Cs2LiNF6 (Fm-3m); DFT-HSE06; cell volume (40 atoms): 611.8 Å³; volume per atom: 15.30 Å³
tetragonal MnZnO3 (I4/mcm, #140); DFT-PBEsol; volume of the unit cell: 188.5 Å³; number of formula units Z: 4
monoclinic AlInCl6 (C2, #5); PBEsol+D3(BJ); cell volume V: 368.6 Å³; number of formula units Z: 2
cubic SrO (Pm-3m, #221); SCAN; volume of the unit cell: 29.92 Å³; number of formula units Z: 1; volume per atom: 14.96 Å³
orthorhombic Sc2CaO4 (Pnma, #62); DFT-r2SCAN; volume of the conventional unit cell (28 atoms): 328.7 Å³; volume per atom: 11.74 Å³
rhombohedral Ga2GeTe (R-3m, #166); DFT-r2SCAN; volume of the unit cell (hexagonal axes, 12 atoms): 263.0 Å³; volume per atom: 21.92 Å³
SnSiO4 (P21); MACE-MPA-0+D3(BJ) (machine-learned potential); unit cell volume: 177.1 Å³; number of formula units Z: 2
orthorhombic CdAuRhY (Pmmm, #47); DFT-PBEsol; unit cell volume: 75.01 Å³; number of atoms in the cell: 4
tetragonal Al7AgBa2 (P-4m2, #115); DFT-r2SCAN; cell volume: 236.2 Å³; number of atoms in the cell: 10
rhombohedral Co4KO8 (R3m, #160); DFT-r2SCAN; unit cell volume (hexagonal axes, 39 atoms): 521.8 Å³
monoclinic NiFe3 (P2/m, #10); EAM (force field); unit cell volume (4 atoms): 46.64 Å³
rhombohedral Zn5Hg2Se2Te5 (R3m, #160); DFT-r2SCAN; unit cell volume (hexagonal axes): 1209 Å³; number of atoms in the cell: 42; volume per atom: 28.77 Å³